Simulation summary

AgGa0.875In0.125Se2 (I-42d, No. 122), randomly mixed alloy | r2SCAN+rVV10 | mixing enthalpy: 1.7 meV/atom | regular-solution coefficient of the mixing energy: 0.062 eV per shared site | mass per unit volume: 5.70 g/cm^3 | unit-cell volume increase over the Vegard value: -0.1 %
Cd0.75Mg0.25SiAs2 (I-42d), random alloy | r2SCAN | mixing enthalpy: -0.5 meV/atom | regular-solution coefficient of the mixing energy: -0.012 eV per shared site | mass per unit volume: 4.68 g/cm^3 | unit-cell volume increase over the Vegard value: 0.0 %
Mn0.062In0.938N (P63mc, No. 186), randomly mixed alloy | r2SCAN | mixing enthalpy: 27.2 meV/atom | regular-solution coefficient of the mixing energy: 0.927 eV per shared site | net spin magnetic moment per atom: 0.00 Bohr magnetons per atom | mass per unit volume: 6.77 g/cm^3 | unit-cell volume increase over the Vegard value: 0.4 %
Mg0.125Ni0.875WO4 (P2/c, No. 13), randomly mixed alloy | r2SCAN+U | mixing enthalpy: 0.2 meV/atom | regular-solution coefficient of the mixing energy: 0.014 eV per shared site | net spin magnetic moment per atom: 0.00 Bohr magnetons per atom | mass per unit volume: 7.79 g/cm^3 | unit-cell volume increase over the Vegard value: -0.1 %